Crystal, Space group, Method, Remark, Result
CuScTiS4, Imma, r2SCAN+SOC, "The undoped crystal's own electrons and holes change the coefficient by 10 μV/K or more up to 10²⁰ per cm³ at 300 K, up to 10²⁰ at 600 K and up to 10²⁰ at 900 K, and the second set's often at heavier doping and lower temperature too. Those values hang on the overlap, and on giving electrons and holes the same relaxation time. r2SCAN can close a real gap. HSE06 gives these bands a gap of 0.34 eV", undoped c-axis Seebeck coefficient at 300 K 27 μV/K; undoped c-axis Seebeck coefficient at 600 K 93 μV/K; undoped c-axis Seebeck coefficient at 900 K 116 μV/K
Cl₆Li₂MnSr, No. 146, r2SCAN+U, -, absolute difference between majority- and minority-spin VBM energies 0.73 eV; onset of opposite-spin states above the bottom of the conduction band 0.23 eV